Calculated properties

At the r2SCAN+U+rVV10 level, CsNiMoCl6 (space group P-6m2) shows a unit cell volume (18 atoms) of 534.6 Å³ and a volume per atom of 29.70 Å³.

At the PBEsol level, HgBe2S3 (space group P3m1) shows a cell volume (6 atoms) of 104.5 Å³.

According to r²SCAN, SbB4As3O16 (space group P-4) has a unit cell volume (Z = 1) of 283.9 Å³ and a volume per atom of 11.83 Å³.

According to PBE, LuAl2GaO6 (space group R3) has a cell volume V (hexagonal axes) of 305.8 Å³ and a number of formula units Z of 3.

At the r²SCAN level, TiMn2B4 (space group Immm) shows a unit cell volume (14 atoms) of 119.0 Å³.

At the r²SCAN level, LaCu2As2 (space group I4/mmm) shows a unit cell volume of 186.9 Å³ and a number of formula units Z of 2.

At the r²SCAN level, Zn2InGaO5 (space group P63/mmc) shows a unit cell volume of 211.0 Å³ and a number of formula units Z of 2.

According to PET-MAD-S 1.6 (machine-learned potential), BaSrF2 (space group R-3m) has a volume of the unit cell (hexagonal axes) of 340.9 Å³, a number of formula units Z of 3 and a volume per atom of 28.40 Å³.

At the PBEsol level, BaBi2HfO6 (space group R32) shows a unit cell volume (hexagonal axes, Z = 3) of 495.8 Å³.

According to rev-vdW-DF2, PbCdSe2 (space group P3m1) has a volume of the unit cell (8 atoms) of 227.9 Å³.

At the r²SCAN level, IrRh (space group P-6m2) shows a cell volume V (Z = 1) of 28.00 Å³.

According to PET-OMAD-S+D3(BJ) (machine-learned potential), ordered W0.5Mo0.5S2 (space group P-6m2) has a conventional cell volume of 98.40 Å³ and a number of atoms in the cell of 6.

At the r²SCAN level, Zr10Al3Sb3 (space group P-62m) shows a volume of the conventional unit cell (Z = 1) of 347.0 Å³.

At the PBEsol level, ordered LaIn0.5Al0.5 (space group P4/mmm) shows a unit-cell volume (4 atoms) of 112.0 Å³.

At the r2SCANh level, Hg3ZnSe4 (space group R3m) shows a unit cell volume (hexagonal axes) of 660.8 Å³ and a number of formula units Z of 3.

At the SevenNet-l3i5 (machine-learned potential) level, Cd6S2SeTe3 (space group P3m1) shows a cell volume (Z = 1) of 381.1 Å³ and a volume per atom of 31.76 Å³.